formula, symmetry, case, method, lattice thermal conductivity [W/(m K)], isotopically pure lattice thermal conductivity [W/(m K)], lattice thermal conductivity in 100 nm grains [W/(m K)], lattice thermal diffusivity [mm²/s], isochoric heat capacity [MJ/(m³ K)], heat capacity weighted anharmonic linewidth percent of frequency
VOCl, Pmmn, at 600 K, r²SCAN+U+rVV10, 6.8, 6.8, 4.8, 2.8, 2.39, 3.8